DFT results

Q: What does PBEsol, harmonic give for chalcopyrite cadmium silicon diarsenide (CdSiAs2)?
A: The maximum phonon frequency (PBEsol) is 400 cm^-1, the largest imaginary phonon frequency from PBEsol (shown as negative, 0 if none) is 0 cm^-1, the lowest Γ-point optical phonon frequency (PBEsol, negative if imaginary) is 45 cm^-1 and the PBEsol harmonic phonon heat capacity CV at 298 K is 90.8 J/(mol K).